Simulation summary

Q: What does r2SCAN, harmonic give for AcAlO3 [Pm-3m]?
A: The r²SCAN maximum phonon frequency ω_max is 727 cm⁻¹, the DFT (r2SCAN) frequency of the lowest-lying period-doubling lattice mode (imaginary taken as negative) is 84 cm⁻¹, the edge wavenumber ratio ν_high/ν_low for the first gap in the r2SCAN lattice vibration spectrum (1 in the absence of a gap) is 1 and the r²SCAN-calculated wavenumber of the octahedral tilting phonon (negative when imaginary) is 143 cm⁻¹.

Q: What does r2SCAN, harmonic give for double perovskite Ba2ScNbO6?
A: The r²SCAN maximum phonon frequency ω_max is 794 cm⁻¹, the DFT (r2SCAN) frequency of the lowest-lying period-doubling lattice mode (imaginary taken as negative) is 89 cm⁻¹, the edge wavenumber ratio ν_high/ν_low for the first gap in the r2SCAN lattice vibration spectrum (1 in the absence of a gap) is 1.06 and the r²SCAN-calculated wavenumber of the octahedral tilting phonon (negative when imaginary) is 108.9 cm⁻¹.

Q: What does r2SCAN, harmonic give for antiperovskite Li3SeF?
A: The r²SCAN maximum phonon frequency ω_max is 593 cm⁻¹, the DFT (r2SCAN) frequency of the lowest-lying period-doubling lattice mode (imaginary taken as negative) is 65 cm⁻¹, the edge wavenumber ratio ν_high/ν_low for the first gap in the r2SCAN lattice vibration spectrum (1 in the absence of a gap) is 1 and the r²SCAN-calculated wavenumber of the octahedral tilting phonon (negative when imaginary) is 65 cm⁻¹.